Calculated properties

* Ga$_{4}$SnO$_{7}$ (space group #31): r2SCAN rms displacement of Ga along the a axis at 298 K 0.087 angstrom, root mean square displacement (RMSD) of Ga along the crystallographic b axis at 298 K 0.086 angstrom, rms displacement of Ga along c at 298 K 0.098 angstrom, rms displacement of Sn along the a axis at 298 K 0.098 angstrom, root mean square displacement (RMSD) of Sn along the crystallographic b axis at 298 K 0.102 angstrom, rms displacement of Sn along c at 298 K 0.100 angstrom
* SrAg$_{5}$ (space group #191): r2SCAN rms displacement of Sr along c at 298 K 0.155 angstrom, square root of the mean-square displacement (MSD) of Sr along an axis normal to c at 298 K 0.119 angstrom, rms displacement of Ag along c at 298 K 0.098 angstrom, square root of the mean-square displacement (MSD) of Ag along an axis normal to c at 298 K 0.120 angstrom
* KMgTiCl$_{6}$ (space group #15): r2SCAN+U+rVV10 rms displacement of K along the a axis at 298 K 0.176 angstrom, root mean square displacement (RMSD) of K along the crystallographic b axis at 298 K 0.175 angstrom, rms displacement of K along c at 298 K 0.149 angstrom, rms displacement of Mg along the a axis at 298 K 0.140 angstrom, root mean square displacement (RMSD) of Mg along the crystallographic b axis at 298 K 0.134 angstrom, rms displacement of Mg along c at 298 K 0.200 angstrom
* Ba$_{2}$SrBi$_{2}$ (space group #164): r2SCAN+rVV10 rms displacement of Ba along c at 298 K 0.144 angstrom, square root of the mean-square displacement (MSD) of Ba along an axis normal to c at 298 K 0.132 angstrom, rms displacement of Sr along c at 298 K 0.154 angstrom, square root of the mean-square displacement (MSD) of Sr along an axis normal to c at 298 K 0.154 angstrom, rms displacement of Bi along c at 298 K 0.126 angstrom, square root of the mean-square displacement (MSD) of Bi along an axis normal to c at 298 K 0.127 angstrom
* Rb$_{3}$TaS$_{4}$ (space group #62): r2SCAN+rVV10 rms displacement of Rb along the a axis at 298 K 0.157 angstrom, root mean square displacement (RMSD) of Rb along the crystallographic b axis at 298 K 0.196 angstrom, rms displacement of Rb along c at 298 K 0.161 angstrom, rms displacement of Ta along the a axis at 298 K 0.114 angstrom, root mean square displacement (RMSD) of Ta along the crystallographic b axis at 298 K 0.139 angstrom, rms displacement of Ta along c at 298 K 0.116 angstrom
* Ba$_{3}$CoScO$_{6}$ (space group #167): r2SCAN+U rms displacement of Ba along c at 298 K 0.077 angstrom, square root of the mean-square displacement (MSD) of Ba along an axis normal to c at 298 K 0.075 angstrom, rms displacement of Co along c at 298 K 0.057 angstrom, square root of the mean-square displacement (MSD) of Co along an axis normal to c at 298 K 0.061 angstrom, rms displacement of Sc along c at 298 K 0.063 angstrom, square root of the mean-square displacement (MSD) of Sc along an axis normal to c at 298 K 0.064 angstrom
* BiZn2VO6 (space group P-1): r2SCAN rms displacement of V along the a axis at 298 K 0.078 angstrom, root mean square displacement (RMSD) of V along the crystallographic b axis at 298 K 0.074 angstrom, rms displacement of V along c at 298 K 0.082 angstrom, rms displacement of O along the a axis at 298 K 0.103 angstrom, root mean square displacement (RMSD) of O along the crystallographic b axis at 298 K 0.098 angstrom, rms displacement of O along c at 298 K 0.107 angstrom
* barium indium oxide (space group #12): r2SCAN rms displacement of Ba along the a axis at 298 K 0.094 angstrom, root mean square displacement (RMSD) of Ba along the crystallographic b axis at 298 K 0.095 angstrom, rms displacement of Ba along c at 298 K 0.101 angstrom, rms displacement of In along the a axis at 298 K 0.072 angstrom, root mean square displacement (RMSD) of In along the crystallographic b axis at 298 K 0.070 angstrom, rms displacement of In along c at 298 K 0.086 angstrom
* orthorhombic AIS: r2SCAN rms displacement of S along the a axis at 298 K 0.133 angstrom, root mean square displacement (RMSD) of S along the crystallographic b axis at 298 K 0.126 angstrom, rms displacement of S along c at 298 K 0.129 angstrom
* YScOSe2 (space group P4/nmm): r2SCAN rms displacement of Se along c at 298 K 0.103 angstrom, square root of the mean-square displacement (MSD) of Se along an axis normal to c at 298 K 0.100 angstrom
* Sr$_{3}$UZr$_{2}$N$_{6}$ (space group #12): r2SCAN rms displacement of Zr along the a axis at 298 K 0.062 angstrom, root mean square displacement (RMSD) of Zr along the crystallographic b axis at 298 K 0.061 angstrom, rms displacement of Zr along c at 298 K 0.065 angstrom, rms displacement of N along the a axis at 298 K 0.075 angstrom, root mean square displacement (RMSD) of N along the crystallographic b axis at 298 K 0.075 angstrom, rms displacement of N along c at 298 K 0.071 angstrom
* CaGd$_{2}$O$_{4}$ (space group #62): r2SCAN rms displacement of Ca along the a axis at 298 K 0.093 angstrom, root mean square displacement (RMSD) of Ca along the crystallographic b axis at 298 K 0.108 angstrom, rms displacement of Ca along c at 298 K 0.091 angstrom, rms displacement of Gd along the a axis at 298 K 0.074 angstrom, root mean square displacement (RMSD) of Gd along the crystallographic b axis at 298 K 0.061 angstrom, rms displacement of Gd along c at 298 K 0.073 angstrom